Computed values

According to r²SCAN, Cl1 F1 O4 Th1 Y2 in P-3m1, #164 has a cell volume V of 289.8 Å³ and a number of formula units Z of 2.

At the r²SCAN+U level, RbMnPO4 in Pna21 shows a cell volume V (28 atoms) of 450.2 Å³ and a volume per atom of 16.08 Å³.

At the SevenNet-0 (machine-learned potential) level, β′-CuZn shows a cell volume V (Z = 1) of 25.96 Å³ and a volume per atom of 12.98 Å³.

According to r²SCAN+rVV10, Cu1 Hf3 Ru2 in P4/mmm, #123 has a cell volume V (Z = 1) of 99.97 Å³ and a volume per atom of 16.66 Å³.

At the r²SCAN level, H3 Na5 O4 in Cm, #8 shows a cell volume V (24 atoms) of 310.3 Å³ and a volume per atom of 12.93 Å³.

According to r²SCAN+rVV10, Cs4 I7 La1 in C2/m, #12 has a cell volume V (24 atoms) of 1282 Å³ and a volume per atom of 53.42 Å³.

At the MACE-MPA-0 (machine-learned potential) level, As3 Ir2 La2 P1 Ru2 in C2, #5 (remark: doubtful: it relaxed to a cell whose proportions differ from the given one's by over 8%) shows a cell volume V of 372.8 Å³ and a number of atoms in the cell of 20.

According to r²SCAN, Cr3MnIn2 in P4mm (remark: doubtful) has a cell volume V of 101.5 Å³, a number of formula units Z of 1 and a volume per atom of 16.92 Å³.

According to r²SCAN, Al2AsSb in I-42d has a cell volume V of 416.1 Å³, a number of formula units Z of 4 and a volume per atom of 26.00 Å³.

At the PBEsol level, Au1 Ga6 La1 in P4/mmm, #123 shows a cell volume V of 154.4 Å³ and a number of formula units Z of 1.

At the PET-MAD-S 1.6 (machine-learned potential) level, Hg4 Mg1 S1 Se2 Te2 in Pm, #6 shows a cell volume V of 613.9 Å³ and a number of formula units Z of 2.

At the r²SCAN level, Zn6InGa8 in R-3 shows a cell volume V (hexagonal axes) of 794.2 Å³, a number of atoms in the cell of 45 and a volume per atom of 17.65 Å³.